| Crystal | Symmetry | Method | Result |
|---|---|---|---|
| Fr2Cu2VTe4 | C222 | r2SCAN+rVV10 | V–Te nearest-neighbor distance 2.58 Å; Cu–Te nearest-neighbor distance 2.60 Å; Fr–Te nearest-neighbor distance 3.91 Å |
| Mo4GaSnC2 | P-6m2 | r²SCAN | Mo–C nearest-neighbor distance 2.11 Å; Mo–Ga nearest-neighbor distance 2.73 Å; Mo–Sn nearest-neighbor distance 2.93 Å |